DFT results

Within r²SCAN, BaCuGe (space group No. 194) is found to have a shear modulus of 22 GPa and a Young's modulus of 57 GPa. Within r²SCAN+rVV10, WSe$_{2}$(0001)/MgF$_{2}$(101) is found to have a work of separation of 0.28 J/m², a shortest distance across of 3.11 Å and an interface dipole of 0.00 eV. 312 MAX phase Ti$_{3}$GeC$_{2}$ was studied in AM05, where its magnetic moment equals 0.00 μB per atom. Within r²SCAN+U, Ba2LaCu2NbO8 (space group Ima2) is found to have a largest atomic moment of 0.59 μB, a magnetisation of 0.00 T and a lead of parallel spins over the best other order of -162 meV per magnetic atom. In$_{2}$SbTe (space group No. 123) was studied in r²SCAN+rVV10, where its density equals 6.98 g/cm³, its energy above competing phases equals 67 meV/atom, its cohesive energy equals 2.90 eV/atom and its states at Fermi level equals 0.30 per eV per atom. PrRhO3 (space group Pnma) (at 300 K) was studied in r²SCAN, where its frequency below which heat is carried in 100 nm grains (50%) equals 88 cm-1 and its frequency below which heat is carried in 100 nm grains (90%) equals 227 cm-1. 193Ir Mössbauer spectroscopy of LaIrSiH (space group No. 129) was studied in r²SCAN, where its isomer shift against Ir metal (Ir) equals -0.01 mm/s. hexagonal Ce$_{2}$O$_{3}$ was studied in PBEsol, where its calculated band gap equals 0.00 eV. In the lab, it shows a band gap of 2.4 eV.